Calculated properties

NiSe$_{5}$SF$_{2}$ [P1, triclinic] by rev-vdW-DF2 => harmonic average of the effective mass of holes over crystal directions 0.663 mₑ
AgGaSeSO$_{8}$ [C2/m, monoclinic], ordering with C2/m symmetry, 100% of pairs unlike by LDA (remark: doubtful) => harmonic average of the effective mass of holes over crystal directions 4.678 mₑ